Computed values

Calculations on NaGd2TaO6 (P21/c) with r2SCAN meta-GGA yield an energy above the convex hull of 23 meV atom⁻¹, a crystal binding energy relative to isolated atoms of 6.72 eV/atom, a calculated density of 7.87 g/cm³ and a heat of formation with spin-orbit effects included of -3.311 eV/atom.